{"formula": "Cr2W", "sg": "Fd-3m", "xc": "DFT-r2SCAN", "ε_2 at 3 eV excluding the intraband (Drude) term": 25, "ε_2 at 5 eV excluding the intraband (Drude) term": 22}
{"formula": "RhIr2Sn4", "sg": "C2/m", "xc": "DFT-r2SCAN", "ε_2 at 3 eV excluding the intraband (Drude) term": 13, "ε_2 at 5 eV excluding the intraband (Drude) term": 9.4}